Calculated properties

orthorhombic Sr₂Si₅N₈ in Pmn2₁ was studied in the RPA on formation and cohesion (on r2SCAN's orbitals), where its cohesive energy in the random-phase approximation equals 5.55 eV atom⁻¹ and its random-phase-approximation (RPA) formation energy equals -1.31 eV atom⁻¹.